Crystal; Symmetry; System; Functional; Remark; Result
orthorhombic LaMgIn2; Cmcm; -; r2SCAN meta-GGA; -; "reflectivity (450 nm) 60 %; reflectivity (550 nm) 57 %; reflectivity (633 nm) 57 %; reflectivity (650 nm) 57 %"
monoclinic Sc4TiO8; C2/m; (010)-plane biaxial strain: +1.5%; r2SCAN-L; -; "energy difference ΔE with respect to the unstrained lattice 3.702 meV/atom; direction-averaged in-plane stress σ_ip (positive for tension) 3.859 GPa"
rhombohedral Mn2GeTaSe6; R-3; -; r2SCAN+rVV10; -; magnetization M 0.00 μB per atom
Ag2O(SO4); C2/m; -; r2SCAN meta-GGA; -; "∂E_g/∂p 10.1 meV/GPa; theoretical ∂E_g/∂(ln V) -0.37 eV; theoretical volume deformation potential of the minimum direct band gap -0.43 eV; bulk modulus 36.4 GPa"
rock-salt NaBr; -; neutral point defect v_Br, neutral, unpaired electrons: 1; RPA+ on r2SCAN's orbitals; this method missed its lab check; formation energy relative to ½ Br2(g) 4.66 eV
orthorhombic Ca5Ga6O14; Cmc21; -; HSE06 hybrid DFT; -; theoretical E_g (direct) 4.91 eV
NaSr3UO6; R-3c; -; r2SCAN+U shifted to the HSE06 gap; -; "index of refraction at 589 nm for light polarized perpendicular to the c-axis 1.89; real part of the refractive index for E ∥ c at 589 nm 1.88"
chalcopyrite CuAlTe2(110) on cubic InAs(110); -; -; r2SCAN+rVV10 with HSE06 band edges; this method missed its lab check; conduction band offset E_c(CuAlTe2) − E_c(InAs) 1.75 eV
tetragonal CdSiN2; I-42d; -; r2SCAN meta-GGA; -; "first-neighbor distance r(Si–N) 1.75 angstrom; first-neighbor distance r(Cd–N) 2.28 angstrom"
trigonal MgGeTeO6; P312; -; DFT (PBEsol); -; compression modulus 131 GPa
hexagonal Ca2RhIn3; P63/mmc; -; r2SCAN meta-GGA; metallic, and in good metals electrons carry most of the heat; "Pugh's ratio B/G 1.74; compressional wave velocity 4.30 km/s; v_t 2.46 km/s; mean sound speed 2.73 km/s; Debye temperature T_D 285 K; κ_min 0.63 W/m-K"
rhombohedral LiSnCl3; R3c; 119Sn Mössbauer parameters; r2SCAN+rVV10; -; "chemical isomer shift of tin relative to SnO2 or CaSnO3 3.90 mm/s; quadrupole splitting (QS) at the Sn site 1.04 mm/s; principal EFG component V_zz at the Sn site -12.5 ×10²¹ V/m²; Sn quadrupolar asymmetry parameter η_Q 0.00"
Nb2C; Pnma; -; r2SCAN meta-GGA; -; rms Fermi velocity 3.71 10⁵ m/s
triclinic La5InSc2O12; P1; -; HSE06 hybrid DFT; -; mean bond length at the La site for 6-fold coordination 2.421 angstrom
tetragonal LaSb2O4I; P4/mmm; -; r2SCAN meta-GGA; -; average volume per atom 18.5 Å³ per atom
tetragonal SrThNb2O8; I-4; -; r2SCAN meta-GGA; -; "effective mass of electrons in the (001) plane 3.3 m_e; electron effective mass along c 11 m_e"